Simulation summary

Task: estimate the HSE06 result for BaLaCrO4 (I4mm).
Answer: calculated E_gap 3.82 eV